First-principles data

spinel MgGa2O4; DFT-r2SCAN; average vibrational frequency of the magnesium atoms: 357 cm⁻¹; average vibrational frequency of the gallium atoms: 240 cm⁻¹; average vibrational frequency of the oxygen atoms: 476 cm⁻¹
V5Ge3B (P63/mcm, hexagonal); DFT-r2SCAN; average vibrational frequency of the vanadium atoms: 253 cm⁻¹; average vibrational frequency of the germanium atoms: 206 cm⁻¹; average vibrational frequency of the boron atoms: 539 cm⁻¹
SrP2 (P21/c, monoclinic); DFT-r2SCAN; average vibrational frequency of the strontium atoms: 103 cm⁻¹; average vibrational frequency of the phosphorus atoms: 250 cm⁻¹
Zn2TeSe (R3m, rhombohedral); r2SCAN+rVV10; average vibrational frequency of the zinc atoms: 143 cm⁻¹; average vibrational frequency of the tellurium atoms: 124 cm⁻¹; average vibrational frequency of the selenium atoms: 152 cm⁻¹
Li2(BF4)F (I41/amd, tetragonal); DFT-r2SCAN; average vibrational frequency of the lithium atoms: 340 cm⁻¹; average vibrational frequency of the boron atoms: 920 cm⁻¹; average vibrational frequency of the fluorine atoms: 339 cm⁻¹
ZnGa2SeS3 (P1, triclinic); DFT-r2SCAN; average vibrational frequency of the zinc atoms: 146 cm⁻¹; average vibrational frequency of the gallium atoms: 183 cm⁻¹; average vibrational frequency of the selenium atoms: 161 cm⁻¹; average vibrational frequency of the sulfur atoms: 266 cm⁻¹
K3Ho(PO4)2 (P21/m); DFT-r2SCAN; average vibrational frequency of the potassium atoms: 144 cm⁻¹; average vibrational frequency of the holmium atoms: 129 cm⁻¹; average vibrational frequency of the phosphorus atoms: 645 cm⁻¹; average vibrational frequency of the oxygen atoms: 484 cm⁻¹
BaSr2RhO5 (Immm, orthorhombic); DFT-r2SCAN; average vibrational frequency of the barium atoms: 89 cm⁻¹; average vibrational frequency of the strontium atoms: 157 cm⁻¹; average vibrational frequency of the rhodium atoms: 255 cm⁻¹; average vibrational frequency of the oxygen atoms: 363 cm⁻¹
Tl2Ti(IO3)6 (R-3, rhombohedral); DFT-r2SCAN; average vibrational frequency of the thallium atoms: 43 cm⁻¹; average vibrational frequency of the titanium atoms: 300 cm⁻¹; average vibrational frequency of the iodine atoms: 190 cm⁻¹; average vibrational frequency of the oxygen atoms: 397 cm⁻¹
rhombohedral Sb2Te3 (R-3m); r2SCAN+rVV10; phonon band centre: 89 cm⁻¹; Debye temperature from the mean phonon frequency: 170 K; largest phonon band gap: 0 cm⁻¹; energy of zero-point lattice vibrations: 16.5 meV per atom; specific heat at constant volume at 298 K: 0.196 J/(g K); vs expt.: Debye temperature = 160 K (approximate value)
MgAg2In (Fm-3m, cubic); DFT-r2SCAN; average vibrational frequency of the magnesium atoms: 197 cm⁻¹; average vibrational frequency of the silver atoms: 81 cm⁻¹; average vibrational frequency of the indium atoms: 106 cm⁻¹
NaDyPd6O8 (Pm-3); DFT-r2SCAN; phonon band centre: 323 cm⁻¹; Debye temperature from the mean phonon frequency: 619 K; largest phonon band gap: 99 cm⁻¹; energy of zero-point lattice vibrations: 60.0 meV per atom; specific heat at constant volume at 298 K: 0.334 J/(g K)
C8H16N2O8S2 (P-1, triclinic); r2SCAN+rVV10; average vibrational frequency of the carbon atoms: 901 cm⁻¹; average vibrational frequency of the hydrogen atoms: 1648 cm⁻¹; average vibrational frequency of the oxygen atoms: 497 cm⁻¹; average vibrational frequency of the nitrogen atoms: 741 cm⁻¹; average vibrational frequency of the sulfur atoms: 220 cm⁻¹
Rb2Se2 (P-62m, hexagonal); r2SCAN+rVV10; average vibrational frequency of the rubidium atoms: 75 cm⁻¹; average vibrational frequency of the selenium atoms: 107 cm⁻¹
Ba3SiS5 (I4/mcm, tetragonal); r2SCAN+rVV10; average vibrational frequency of the barium atoms: 84 cm⁻¹; average vibrational frequency of the silicon atoms: 402 cm⁻¹; average vibrational frequency of the sulfur atoms: 211 cm⁻¹
RbDy2CuSe4 (Cmcm); r2SCAN+rVV10; average vibrational frequency of the rubidium atoms: 91 cm⁻¹; average vibrational frequency of the dysprosium atoms: 100 cm⁻¹; average vibrational frequency of the copper atoms: 119 cm⁻¹; average vibrational frequency of the selenium atoms: 143 cm⁻¹
Hf2ZrNi4Bi2Sb2 (I-42m, tetragonal); DFT-r2SCAN; average vibrational frequency of the hafnium atoms: 128 cm⁻¹; average vibrational frequency of the zirconium atoms: 178 cm⁻¹; average vibrational frequency of the nickel atoms: 199 cm⁻¹; average vibrational frequency of the bismuth atoms: 104 cm⁻¹; average vibrational frequency of the antimony atoms: 148 cm⁻¹
Pt2Se3S (P-3m1, trigonal); r2SCAN+rVV10; average vibrational frequency of the platinum atoms: 146 cm⁻¹; average vibrational frequency of the selenium atoms: 178 cm⁻¹; average vibrational frequency of the sulfur atoms: 295 cm⁻¹
W2CoB2 (Immm, orthorhombic); DFT-r2SCAN; average vibrational frequency of the tungsten atoms: 165 cm⁻¹; average vibrational frequency of the cobalt atoms: 256 cm⁻¹; average vibrational frequency of the boron atoms: 565 cm⁻¹
Th3P4-type Nd3Te4; r2SCAN+rVV10; average vibrational frequency of the neodymium atoms: 80 cm⁻¹; average vibrational frequency of the tellurium atoms: 100 cm⁻¹
YbIn (Pm-3m, cubic); DFT-r2SCAN; average vibrational frequency of the ytterbium atoms: 74 cm⁻¹; average vibrational frequency of the indium atoms: 88 cm⁻¹
β-MgSO4; DFT-r2SCAN; average vibrational frequency of the magnesium atoms: 302 cm⁻¹; average vibrational frequency of the sulfur atoms: 700 cm⁻¹; average vibrational frequency of the oxygen atoms: 532 cm⁻¹
Nd3Au3Bi4 (I-43d, cubic); r2SCAN+rVV10; average vibrational frequency of the neodymium atoms: 95 cm⁻¹; average vibrational frequency of the gold atoms: 84 cm⁻¹; average vibrational frequency of the bismuth atoms: 88 cm⁻¹
LiP5 (Pna21, orthorhombic); DFT-r2SCAN; average vibrational frequency of the lithium atoms: 232 cm⁻¹; average vibrational frequency of the phosphorus atoms: 293 cm⁻¹